crystal	symmetry	functional	Néel point [K]	mean-field transition temperature TMF [K]	Curie–Weiss temperature [K]	spin-wave bandwidth [meV]
V2Co2Pt	P4/mbm, #127	r2SCAN	117	192	143	208